First-principles data

r²SCAN with HSE06 band edges run on orthorhombic bismuth orthovanadate, Ni(V) center, in the growth that favours it most (remark: further charges may be stable) finished: E_f(q = +2, E_F = E_VBM) = 0.95 eV, E_f(q = +1, E_F = E_VBM) = 2.07 eV, E_f(q = 0, E_F = E_VBM) = 3.50 eV, E_f(q = -1, E_F = E_VBM) = 4.12 eV, E_f(q = -2, E_F = E_VBM) = 5.41 eV
r²SCAN run on RhAuAl2 [P4/mmm, No. 123] finished: V/N = 14.6 Å^3/atom
r²SCAN+rVV10 run on Rb4Sb2S5 [Cm, No. 8] finished: occupation n_4p per Rb atom = 6.0, VBM-referenced center of mass of the occupied Rb 4p partial DOS = -10.47 eV, occupation n_5s per Sb atom = 1.7, VBM-referenced center of mass of the occupied Sb 5s partial DOS = -8.49 eV, occupation n_5p per Sb atom = 2.6, occupation n_3p per S atom = 4.9
r²SCAN + SOC run on Ba6Fe8S15 [I4/m] finished: orbital moment of Fe for c-axis magnetisation = 0.036 μB, orbital magnetic moment of iron with spins along the a axis = 0.049 μB
r²SCAN run on ErMo2SbO9 [C2/c, No. 15], 121Sb Mössbauer resonance finished: chemical isomer shift of antimony with respect to InSb = -3.78 mm/s, quadrupole coupling eQV_zz at the Sb site = 17.45 mm/s, electric field gradient V_zz at Sb = -39.8 ×10²¹ V/m², η_Q(Sb) = 0.06
r²SCAN+rVV10 run on Pm-3m LaCd(100) on I-42m Cu2CdSnTe4(001) (remark: this method failed a lab check: work of separation) finished: work of interfacial separation = 2.43 J/m²
HSE run on Y4Si2C [C2/m, No. 12] finished: calculated energy band gap = 0.00 eV
r²SCAN run on Rb2NaAl3F12 [P21/m, No. 11] finished: mean onsite force constant of the rubidium atoms = 31 N/m, mean onsite force constant of the sodium atoms = 63 N/m, mean onsite force constant of the aluminum atoms = 404 N/m, mean onsite force constant of the fluorine atoms = 154 N/m
r²SCAN run on YCuSeS [P3m1, No. 156] finished: electron density-of-states effective mass = 3.3 m_0, effective density of states in the conduction band at 300 K = 1.5e+20 cm^-3, CB1–CB2 separation = 1.74 eV, hole effective mass = 0.71 m_0, DOS effective mass m*_DOS (holes) = 1.2 m_0, effective density of states for holes at T = 300 K = 3.2e+19 cm^-3
r²SCAN+U run on Na3SmMn3O3(AsO4)3 [P63/m, No. 176] finished: mean local plus induced spin moment per Mn atom = 4 μB
r²SCAN run on V5Ga4 [I4/mmm] finished: V/N = 14.0 Å^3/atom
r²SCAN run on CoRh2Zn [P4/mmm, No. 123] finished: electric field gradient V_zz at Co = -1.70 ×10²¹ V/m², η_Q(Co) = 0.00, Co quadrupolar coupling constant C_Q (absolute value) = 17.3 MHz, highest nuclear quadrupole resonance frequency of cobalt = 3.70 MHz, electric field gradient V_zz at Rh = -1.25 ×10²¹ V/m², η_Q(Rh) = 0.00